PtCo3 in Fmmm by DFT (PBEsol) (remark: another spin order may be lower) → net moment 5.44 μB/formula unit
Zr2V in P6/mmm by DFT (PBEsol) (remark: another spin order may be lower) → net moment 1.21 μB/formula unit
Ga3Mg6Li2NaTe12 in Pmn2_1 by r2SCAN+rVV10 → net moment 0.00 μB/formula unit
IrSrBa2 in Cmcm by r2SCAN+rVV10 → net moment 0.19 μB/formula unit
V8N in P4_2/mnm by r2SCAN meta-GGA → net moment 0.00 μB/formula unit
Mg3GeN in Pm-3m by r2SCAN meta-GGA (remark: the magnetic order is undecided) → net moment 0.22 μB/formula unit
BaRh in Cmcm by r2SCAN meta-GGA → net moment 0.00 μB/formula unit
AuMn in P4/nmm by r2SCAN meta-GGA → net moment 0.00 μB/formula unit
D03 NiFe3 by WC → net moment 8.64 μB/formula unit
SBTi in Cmc2_1 by r2SCAN meta-GGA → net moment 0.00 μB/formula unit
NaRh3O6 in C2/m by r2SCAN meta-GGA (remark: the magnetic order is undecided) → net moment 0.83 μB/formula unit
Hg4SF6 in P4_2/nmc by r2SCAN meta-GGA → net moment 0.00 μB/formula unit